Computed values

At the Boltzmann equation in the hybrid HSE06 level, calcium zinc fluoride (CaZnF4) [I4_1/a] (temperature: 300) shows a mean lattice thermal conductivity in HSE06 at 300 K of 2.4 W/(m K), a lattice thermal conductivity in its worst direction at 300 K by the Boltzmann equation in HSE06 of 2.08 W/(m K), a ratio of the best direction's lattice thermal conductivity to the worst's at 300 K by the Boltzmann equation in HSE06 of 1.25, a mean width of the phonons, as a share of their frequency, at 300 K by the Boltzmann equation in HSE06 of 4.82 % and a share of the lattice thermal conductivity that is tunnelling between modes at 300 K by the Boltzmann equation in HSE06 of 23.43 %.
At the Boltzmann equation in the hybrid HSE06 level, CaBeF4 [I41/a] (temperature: 300) shows a mean lattice thermal conductivity in HSE06 at 300 K of 4.1 W/(m K), a lattice thermal conductivity in its worst direction at 300 K by the Boltzmann equation in HSE06 of 3.00 W/(m K), a ratio of the best direction's lattice thermal conductivity to the worst's at 300 K by the Boltzmann equation in HSE06 of 1.57, a mean width of the phonons, as a share of their frequency, at 300 K by the Boltzmann equation in HSE06 of 2.31 % and a share of the lattice thermal conductivity that is tunnelling between modes at 300 K by the Boltzmann equation in HSE06 of 10.77 %.
According to Boltzmann equation in the hybrid HSE06, calcium cobalt oxide (CaCo2O4) [P2_1/m] (temperature: 300) has a mean lattice thermal conductivity in HSE06 at 300 K of 31.7 W/(m K), a lattice thermal conductivity in its worst direction at 300 K by the Boltzmann equation in HSE06 of 15.64 W/(m K), a ratio of the best direction's lattice thermal conductivity to the worst's at 300 K by the Boltzmann equation in HSE06 of 2.66, a mean width of the phonons, as a share of their frequency, at 300 K by the Boltzmann equation in HSE06 of 0.50 % and a share of the lattice thermal conductivity that is tunnelling between modes at 300 K by the Boltzmann equation in HSE06 of 1.00 %.